{"compound": "NiGeB2O6", "space_group": "#148", "method": "harmonic phonons (r2SCAN, with PBEsol+U's Born charges)", "upper bound over lower bound of the lowest forbidden phonon frequency range (DFT-r2SCAN, 1 if there is none)": 1.27, "zero-point vibrational energy (ZPVE) from the r2SCAN meta-GGA [meV atom⁻¹]": 105.9, "phonon entropy at 298 K calculated with r2SCAN [J/(mol K)]": 118, "lattice specific heat at 298 K in the harmonic approximation (r2SCAN) [J/(mol K)]": 148}
{"compound": "Sc3AsTe2", "space_group": "#166", "method": "r2SCAN+rVV10, harmonic", "upper bound over lower bound of the lowest forbidden phonon frequency range (DFT-r2SCAN, 1 if there is none)": 1.12, "zero-point vibrational energy (ZPVE) from the r2SCAN meta-GGA [meV atom⁻¹]": 30.4, "phonon entropy at 298 K calculated with r2SCAN [J/(mol K)]": 201.6}
{"compound": "Ti2Si", "space_group": "#140", "method": "r2SCAN, harmonic", "upper bound over lower bound of the lowest forbidden phonon frequency range (DFT-r2SCAN, 1 if there is none)": 1, "zero-point vibrational energy (ZPVE) from the r2SCAN meta-GGA [meV atom⁻¹]": 50.1, "phonon entropy at 298 K calculated with r2SCAN [J/(mol K)]": 64.8}
{"compound": "ZrMgLu3N5", "space_group": "#8", "system": "element: Mg", "method": "r2SCAN, harmonic", "upper bound over lower bound of the lowest forbidden phonon frequency range (DFT-r2SCAN, 1 if there is none)": 1, "zero-point vibrational energy (ZPVE) from the r2SCAN meta-GGA [meV atom⁻¹]": 59.2, "phonon entropy at 298 K calculated with r2SCAN [J/(mol K)]": 213, "r2SCAN Mg-projected mean phonon frequency ⟨ω⟩ [1/cm]": 255, "r²SCAN average force constant of magnesium [N/m]": 101, "r2SCAN rms vibrational amplitude of Mg per Cartesian direction at 0 K [Å]": 0.0543}
{"compound": "Nb8SrO14", "space_group": "#55", "method": "r2SCAN, harmonic", "upper bound over lower bound of the lowest forbidden phonon frequency range (DFT-r2SCAN, 1 if there is none)": 1.03, "zero-point vibrational energy (ZPVE) from the r2SCAN meta-GGA [meV atom⁻¹]": 65.0, "phonon entropy at 298 K calculated with r2SCAN [J/(mol K)]": 430}
{"compound": "AlAsO3", "space_group": "R-3", "method": "r2SCAN+D4, harmonic", "upper bound over lower bound of the lowest forbidden phonon frequency range (DFT-r2SCAN, 1 if there is none)": 1.05, "zero-point vibrational energy (ZPVE) from the r2SCAN meta-GGA [meV atom⁻¹]": 81.6, "phonon entropy at 298 K calculated with r2SCAN [J/(mol K)]": 72.5}
{"compound": "SnPtLa3", "space_group": "#62", "method": "r2SCAN+rVV10, harmonic", "upper bound over lower bound of the lowest forbidden phonon frequency range (DFT-r2SCAN, 1 if there is none)": 1, "zero-point vibrational energy (ZPVE) from the r2SCAN meta-GGA [meV atom⁻¹]": 16.7, "phonon entropy at 298 K calculated with r2SCAN [J/(mol K)]": 240.0}
{"compound": "BeCo6Si12", "space_group": "#12", "system": "element: Be", "method": "r2SCAN, harmonic", "upper bound over lower bound of the lowest forbidden phonon frequency range (DFT-r2SCAN, 1 if there is none)": 1.02, "zero-point vibrational energy (ZPVE) from the r2SCAN meta-GGA [meV atom⁻¹]": 55.7, "phonon entropy at 298 K calculated with r2SCAN [J/(mol K)]": 378, "r2SCAN Be-projected mean phonon frequency ⟨ω⟩ [1/cm]": 311, "r²SCAN average force constant of beryllium [N/m]": 59, "r2SCAN rms vibrational amplitude of Be per Cartesian direction at 0 K [Å]": 0.0879}
{"compound": "FeCo6", "space_group": "R-3", "method": "r2SCAN, harmonic", "upper bound over lower bound of the lowest forbidden phonon frequency range (DFT-r2SCAN, 1 if there is none)": 1, "zero-point vibrational energy (ZPVE) from the r2SCAN meta-GGA [meV atom⁻¹]": 38.3, "phonon entropy at 298 K calculated with r2SCAN [J/(mol K)]": 191.8, "C_V per unit volume at 298 K (r²SCAN, harmonic) [MJ/(m³·K)]": 3.471}
{"compound": "MgHf2N3", "space_group": "P-3m1", "system": "at: M", "method": "r2SCAN, harmonic", "upper bound over lower bound of the lowest forbidden phonon frequency range (DFT-r2SCAN, 1 if there is none)": 1.07, "zero-point vibrational energy (ZPVE) from the r2SCAN meta-GGA [meV atom⁻¹]": 64.2, "phonon entropy at 298 K calculated with r2SCAN [J/(mol K)]": 117.6, "r2SCAN minimum phonon frequency at M (imaginary modes shown as negative) [1/cm]": 118}
{"compound": "InEu3O", "space_group": "#221", "method": "r2SCAN, harmonic", "upper bound over lower bound of the lowest forbidden phonon frequency range (DFT-r2SCAN, 1 if there is none)": 1.32, "zero-point vibrational energy (ZPVE) from the r2SCAN meta-GGA [meV atom⁻¹]": 22.0, "phonon entropy at 298 K calculated with r2SCAN [J/(mol K)]": 222.0}
{"compound": "CdMg23Sr6", "space_group": "#225", "method": "r2SCAN, harmonic", "upper bound over lower bound of the lowest forbidden phonon frequency range (DFT-r2SCAN, 1 if there is none)": 1, "zero-point vibrational energy (ZPVE) from the r2SCAN meta-GGA [meV atom⁻¹]": 27.8, "phonon entropy at 298 K calculated with r2SCAN [J/(mol K)]": 1092}
{"compound": "TaTi3N4", "space_group": "#221", "method": "r2SCAN, harmonic", "upper bound over lower bound of the lowest forbidden phonon frequency range (DFT-r2SCAN, 1 if there is none)": 1.83, "zero-point vibrational energy (ZPVE) from the r2SCAN meta-GGA [meV atom⁻¹]": 67.4, "phonon entropy at 298 K calculated with r2SCAN [J/(mol K)]": 148.8}
{"compound": "GaBiO3", "space_group": "#161", "method": "r2SCAN, harmonic", "upper bound over lower bound of the lowest forbidden phonon frequency range (DFT-r2SCAN, 1 if there is none)": 1.16, "zero-point vibrational energy (ZPVE) from the r2SCAN meta-GGA [meV atom⁻¹]": 57.0, "phonon entropy at 298 K calculated with r2SCAN [J/(mol K)]": 116.5}
{"compound": "Cu4BaSe3", "space_group": "#63", "method": "r2SCAN, harmonic", "upper bound over lower bound of the lowest forbidden phonon frequency range (DFT-r2SCAN, 1 if there is none)": 1.03, "zero-point vibrational energy (ZPVE) from the r2SCAN meta-GGA [meV atom⁻¹]": 21.5, "phonon entropy at 298 K calculated with r2SCAN [J/(mol K)]": 348.8}
{"compound": "cubic OsKO3", "method": "harmonic phonons (r2SCAN, with PBEsol+U's Born charges)", "upper bound over lower bound of the lowest forbidden phonon frequency range (DFT-r2SCAN, 1 if there is none)": 1.3, "zero-point vibrational energy (ZPVE) from the r2SCAN meta-GGA [meV atom⁻¹]": 63.4, "phonon entropy at 298 K calculated with r2SCAN [J/(mol K)]": 98.0, "lattice specific heat at 298 K in the harmonic approximation (r2SCAN) [J/(mol K)]": 98.0, "octahedral tilt mode frequency (r2SCAN, negative if imaginary) [1/cm]": 155}
{"compound": "FeB-type HfSi", "method": "r2SCAN, harmonic", "upper bound over lower bound of the lowest forbidden phonon frequency range (DFT-r2SCAN, 1 if there is none)": 1.91, "zero-point vibrational energy (ZPVE) from the r2SCAN meta-GGA [meV atom⁻¹]": 44.0, "phonon entropy at 298 K calculated with r2SCAN [J/(mol K)]": 53.8}
{"compound": "SiO2", "space_group": "#155", "system": "element: O", "measured": "SiO2 (low quartz (α), P3121): standard entropy = 41.8 J/(mol K) (298 K)", "method": "r2SCAN, harmonic", "upper bound over lower bound of the lowest forbidden phonon frequency range (DFT-r2SCAN, 1 if there is none)": 1.04, "zero-point vibrational energy (ZPVE) from the r2SCAN meta-GGA [meV atom⁻¹]": 105.7, "phonon entropy at 298 K calculated with r2SCAN [J/(mol K)]": 42.0, "r2SCAN O-projected mean phonon frequency ⟨ω⟩ [1/cm]": 549, "r²SCAN average force constant of oxygen [N/m]": 417}
{"compound": "ZnIr2Hf", "space_group": "#225", "method": "r2SCAN, harmonic", "upper bound over lower bound of the lowest forbidden phonon frequency range (DFT-r2SCAN, 1 if there is none)": 1, "zero-point vibrational energy (ZPVE) from the r2SCAN meta-GGA [meV atom⁻¹]": 26.8, "phonon entropy at 298 K calculated with r2SCAN [J/(mol K)]": 143.6}
{"compound": "TiC", "space_group": "#194", "measured": "TiC (Fm-3m): standard entropy = 24.2 J/(mol K) (298 K)", "method": "r2SCAN, harmonic", "upper bound over lower bound of the lowest forbidden phonon frequency range (DFT-r2SCAN, 1 if there is none)": 1, "zero-point vibrational energy (ZPVE) from the r2SCAN meta-GGA [meV atom⁻¹]": 77.6, "phonon entropy at 298 K calculated with r2SCAN [J/(mol K)]": 27.4, "C_V per unit volume at 298 K (r²SCAN, harmonic) [MJ/(m³·K)]": 2.82}
{"compound": "IrSi2", "space_group": "#225", "method": "r2SCAN, harmonic", "upper bound over lower bound of the lowest forbidden phonon frequency range (DFT-r2SCAN, 1 if there is none)": 1.34, "zero-point vibrational energy (ZPVE) from the r2SCAN meta-GGA [meV atom⁻¹]": 43.8, "phonon entropy at 298 K calculated with r2SCAN [J/(mol K)]": 81.6}
{"compound": "Ni4AlSi3", "space_group": "P-6m2", "method": "r2SCAN, harmonic", "upper bound over lower bound of the lowest forbidden phonon frequency range (DFT-r2SCAN, 1 if there is none)": 1.17, "zero-point vibrational energy (ZPVE) from the r2SCAN meta-GGA [meV atom⁻¹]": 45.7, "phonon entropy at 298 K calculated with r2SCAN [J/(mol K)]": 196.8}
{"compound": "Mg2BaSi2O7", "space_group": "#63", "method": "r2SCAN, harmonic", "upper bound over lower bound of the lowest forbidden phonon frequency range (DFT-r2SCAN, 1 if there is none)": 1.04, "zero-point vibrational energy (ZPVE) from the r2SCAN meta-GGA [meV atom⁻¹]": 83.3, "phonon entropy at 298 K calculated with r2SCAN [J/(mol K)]": 217}
{"compound": "BeSO4", "space_group": "#148", "measured": "BeSO4 (I-4): standard entropy = 77.9 J/(mol K) (298.15 K)", "method": "r2SCAN+rVV10, harmonic", "upper bound over lower bound of the lowest forbidden phonon frequency range (DFT-r2SCAN, 1 if there is none)": 1.38, "zero-point vibrational energy (ZPVE) from the r2SCAN meta-GGA [meV atom⁻¹]": 111.4, "phonon entropy at 298 K calculated with r2SCAN [J/(mol K)]": 75.0}